## AmTaN<sub>3</sub> (space group Pnma)
DFT-r2SCAN results
mean Bader charge on americium atoms: 1.99 e
mean Bader charge on tantalum atoms: 2.65 e
mean Bader charge on nitrogen atoms: -1.55 e

## RbAgTcCl<sub>6</sub> (space group P-31c)
r2SCAN+rVV10 results
mean Bader charge on rubidium atoms: 0.89 e
mean Bader charge on silver atoms: 0.64 e
mean Bader charge on technetium atoms: 1.74 e
mean Bader charge on chlorine atoms: -0.54 e

## MnSb<sub>2</sub>F<sub>12</sub> (space group P-1)
r2SCAN+U+rVV10 results
mean Bader charge on manganese atoms: 1.71 e
mean Bader charge on antimony atoms: 3.40 e
mean Bader charge on fluorine atoms: -0.71 e

## Y5Mg4Ru (space group P4/mmm)
DFT-r2SCAN results
mean Bader charge on yttrium atoms: 1.11 e
mean Bader charge on magnesium atoms: -0.78 e
mean Bader charge on ruthenium atoms: -2.41 e

## Ag2CuF4 (space group Cmmm)
r2SCAN+U results
mean Bader charge on silver atoms: 0.78 e
mean Bader charge on copper atoms: 1.42 e
mean Bader charge on fluorine atoms: -0.74 e

## As<sub>2</sub>Se<sub>2</sub>S (space group C2/m)
r2SCAN+rVV10 results
mean Bader charge on arsenic atoms: 0.71 e
mean Bader charge on selenium atoms: -0.37 e
mean Bader charge on sulfur atoms: -0.67 e

## potassium disulfide (K<sub>2</sub>S<sub>2</sub>) (space group P6<sub>3</sub>/mmc)
r2SCAN+rVV10 results
mean Bader charge on potassium atoms: 0.81 e
mean Bader charge on sulfur atoms: -0.81 e

## monoclinic Cu<sub>3</sub>SbS<sub>3</sub>
DFT-r2SCAN results
mean Bader charge on copper atoms: 0.48 e
mean Bader charge on antimony atoms: 1.18 e
mean Bader charge on sulfur atoms: -0.88 e

## TmNiIn (space group P-62m)
DFT-r2SCAN results
mean Bader charge on thulium atoms: 1.50 e
mean Bader charge on nickel atoms: -1.12 e
mean Bader charge on indium atoms: -0.38 e

## CuBi<sub>2</sub> (space group C2/m)
r2SCAN+rVV10 results
mean Bader charge on copper atoms: -0.15 e
mean Bader charge on bismuth atoms: 0.08 e

## YPt2In5 (space group Immm)
DFT-r2SCAN results
mean Bader charge on yttrium atoms: 1.84 e
mean Bader charge on platinum atoms: -1.58 e
mean Bader charge on indium atoms: 0.27 e

## AuNb<sub>2</sub>Se<sub>4</sub> (space group P3m1)
r2SCAN+rVV10 results
mean Bader charge on gold atoms: 0.11 e
mean Bader charge on niobium atoms: 1.44 e
mean Bader charge on selenium atoms: -0.75 e

## Nb<sub>14</sub>MoRu (space group Cmmm)
DFT-r2SCAN results
mean Bader charge on niobium atoms: 0.15 e
mean Bader charge on molybdenum atoms: -0.65 e
mean Bader charge on ruthenium atoms: -1.45 e

## Pt3AuAs8 (space group R-3)
DFT-r2SCAN results
mean Bader charge on platinum atoms: -0.34 e
mean Bader charge on gold atoms: -0.25 e
mean Bader charge on arsenic atoms: 0.16 e

## BaLa4Mn5O15 (space group C2/m)
r2SCAN+U results
mean Bader charge on barium atoms: 1.57 e
mean Bader charge on lanthanum atoms: 2.17 e
mean Bader charge on manganese atoms: 1.84 e
mean Bader charge on oxygen atoms: -1.30 e

## LuRuO<sub>4</sub> (space group P2<sub>1</sub>/c)
DFT-r2SCAN results
mean Bader charge on lutetium atoms: 2.25 e
mean Bader charge on ruthenium atoms: 2.16 e
mean Bader charge on oxygen atoms: -1.10 e

## Ba<sub>3</sub>In<sub>2</sub>Ge<sub>2</sub> (space group Immm)
DFT-r2SCAN results
mean Bader charge on barium atoms: 1.20 e
mean Bader charge on indium atoms: -0.44 e
mean Bader charge on germanium atoms: -1.36 e

## Ba<sub>2</sub>CdBiP (space group P2<sub>1</sub>/m)
r2SCAN+rVV10 results
mean Bader charge on barium atoms: 1.33 e
mean Bader charge on cadmium atoms: 0.08 e
mean Bader charge on bismuth atoms: -1.19 e
mean Bader charge on phosphorus atoms: -1.55 e

## AgSn<sub>4</sub>Se<sub>5</sub> (space group I4/m)
r2SCAN+rVV10 results
mean Bader charge on silver atoms: 0.39 e
mean Bader charge on tin atoms: 0.96 e
mean Bader charge on selenium atoms: -0.85 e

## YAu<sub>2</sub>Zn<sub>6</sub> (space group P4/mmm)
DFT-r2SCAN results
mean Bader charge on yttrium atoms: 1.86 e
mean Bader charge on gold atoms: -1.21 e
mean Bader charge on zinc atoms: 0.09 e

## Sc<sub>5</sub>Mg<sub>2</sub>Rh<sub>2</sub>Pt (space group P4/mbm)
DFT-r2SCAN results
mean Bader charge on scandium atoms: 1.40 e
mean Bader charge on magnesium atoms: 0.64 e
mean Bader charge on rhodium atoms: -2.88 e
mean Bader charge on platinum atoms: -2.53 e

## TaNi6Zn (space group P-6m2)
DFT-r2SCAN results
mean Bader charge on tantalum atoms: 1.29 e
mean Bader charge on nickel atoms: -0.28 e
mean Bader charge on zinc atoms: 0.41 e

## ordered Cs<sub>1.5</sub>Na<sub>0.5</sub>CO<sub>3</sub> (space group P-3m1)
DFT-r2SCAN results
mean Bader charge on cesium atoms: 0.87 e
mean Bader charge on sodium atoms: 0.92 e
mean Bader charge on carbon atoms: 2.29 e
mean Bader charge on oxygen atoms: -1.35 e

## Na<sub>3</sub>Y<sub>2</sub>InO<sub>6</sub> (space group C2/m)
DFT-r2SCAN results
mean Bader charge on sodium atoms: 0.86 e
mean Bader charge on yttrium atoms: 2.16 e
mean Bader charge on indium atoms: 1.85 e
mean Bader charge on oxygen atoms: -1.46 e

## Sc<sub>4</sub>W<sub>2</sub>In<sub>3</sub>C<sub>3</sub> (space group C2/c)
DFT-r2SCAN results
mean Bader charge on scandium atoms: 1.58 e
mean Bader charge on tungsten atoms: 0.81 e
mean Bader charge on indium atoms: -0.73 e
mean Bader charge on carbon atoms: -1.92 e

## Ac<sub>3</sub>Pt<sub>4</sub>Si<sub>2</sub> (space group C2/m)
DFT-r2SCAN results
mean Bader charge on actinium atoms: 1.80 e
mean Bader charge on platinum atoms: -1.52 e
mean Bader charge on silicon atoms: 0.33 e

## SrIr4Sn6 (space group I-42m)
DFT-r2SCAN results
mean Bader charge on strontium atoms: 1.39 e
mean Bader charge on iridium atoms: -1.17 e
mean Bader charge on tin atoms: 0.55 e

## Ra<sub>2</sub>InSbO<sub>6</sub> (space group Fm-3m)
DFT-r2SCAN results
mean Bader charge on radium atoms: 1.62 e
mean Bader charge on indium atoms: 2.01 e
mean Bader charge on antimony atoms: 3.02 e
mean Bader charge on oxygen atoms: -1.38 e

## Lu<sub>2</sub>Co<sub>7</sub> (space group R-3m)
DFT-r2SCAN results
mean Bader charge on lutetium atoms: 1.53 e
mean Bader charge on cobalt atoms: -0.44 e

## Fe(C<sub>3</sub>H<sub>6</sub>O)<sub>2</sub>(SCN)<sub>2</sub> (space group P-1)
r2SCAN+rVV10 results
mean Bader charge on nitrogen atoms: -1.44 e
mean Bader charge on hydrogen atoms: 0.07 e
mean Bader charge on iron atoms: 1.46 e
mean Bader charge on carbon atoms: 0.34 e
mean Bader charge on oxygen atoms: -1.24 e
mean Bader charge on sulfur atoms: 0.15 e

## Sr<sub>2</sub>Ca<sub>2</sub>Zn<sub>3</sub> (space group R-3m)
DFT-r2SCAN results
mean Bader charge on strontium atoms: 1.15 e
mean Bader charge on calcium atoms: 1.26 e
mean Bader charge on zinc atoms: -1.60 e

## YPd<sub>6</sub>P<sub>4</sub> (space group P-6m2)
DFT-r2SCAN results
mean Bader charge on yttrium atoms: 1.81 e
mean Bader charge on palladium atoms: -0.09 e
mean Bader charge on phosphorus atoms: -0.32 e